tetragonal Ca2Ag3InAl4 in P-4m2 by DFT (r2SCAN) → interband part of Im ε(ω) at a photon energy of 3 eV 12, interband part of Im ε(ω) at a photon energy of 5 eV 4.1
tetragonal AlB3N4 in P-4m2, +3% uniaxial strain along [110] by PET-OMat-S (machine-learned potential) → strain energy Es 9.178 meV per atom, longitudinal stress in uniaxial tension (+) or compression (−) 14.41 GPa